According to HSE06, TaI4 (space group C2/m) has a calculated band gap of 1.16 eV.